DFT results

With PBEsol, we obtain for titanium aluminide [Pmma, #51] a volume of the unit cell of 63.03 Å³ and a number of formula units Z of 2.

Calculations on Sr2Zn2In2Cd3Ga [C2] with PBEsol yield a volume of the unit cell (Z = 2) of 474.9 Å³.

Calculations on C1 N2 Ti4 [I-4m2, #119] with SOGGA yield a volume of the unit cell of 150.1 Å³ and a number of formula units Z of 2.

Calculations on Cu1 K1 O1 [Cmcm, #63] with r²SCAN+U yield a volume of the unit cell of 254.0 Å³ and a number of formula units Z of 4.

With r2SCAN, we obtain for S1 Se2 Sn2 Zn1 [Cmc2₁, #36] a volume of the unit cell (24 atoms) of 679.1 Å³.

Calculations on Cd2 Hg2 Mg1 S5 [Imm2, #44] with PBEsol yield a volume of the unit cell (20 atoms) of 490.0 Å³.

With r2SCAN, we obtain for Co1 Fe1 Ge1 Ti1 [F-43m, #216] a volume of the unit cell (Z = 4) of 192.4 Å³.

With r2SCAN, we obtain for Al2 As1 B2 In1 Sb4 [Imm2, #44] a volume of the unit cell of 485.9 Å³ and a number of atoms in the cell of 20.

Calculations on Ag1 Li2 Sn1 [Fm-3m, #225] with PBE yield a volume of the unit cell (Z = 4) of 279.5 Å³.

Calculations on Fe1 Mg1 Pt2 [Pmmm, #47] with PBEsol yield a volume of the unit cell of 57.66 Å³ and a number of formula units Z of 1.

With r²SCAN+rVV10, we obtain for Cs3RbCd2Br8 [P-3m1] a volume of the unit cell of 582.1 Å³, a number of formula units Z of 1 and a volume per atom of 41.58 Å³.

Calculations on Ag4 Al3 [Cm, #8] with HSE06 yield a volume of the unit cell (14 atoms) of 237.3 Å³ and a volume per atom of 16.95 Å³.

Calculations on Ge1 Mg3 P4 Rb2 [C222, #21] with PET-MAD-S 1.6 (machine-learned potential) yield a volume of the unit cell (Z = 2) of 515.6 Å³.

Calculations on Au1 Lu1 Sn1 [F-43m, #216] with MACE-MPA-0 (machine-learned potential) yield a volume of the unit cell of 292.8 Å³ and a number of formula units Z of 4.

Calculations on Co1 Ga1 Mn2 [F-43m, #216] with MS-PBEl (remark: doubtful: the run may have ended in a false, metastable or unconverged electronic or spin state) yield a volume of the unit cell (Z = 4) of 204.2 Å³ and a volume per atom of 12.76 Å³.

Calculations on Be16 O1 S7 Se8 [I-42m, #121] with r²SCANh yield a volume of the unit cell (64 atoms) of 967.0 Å³.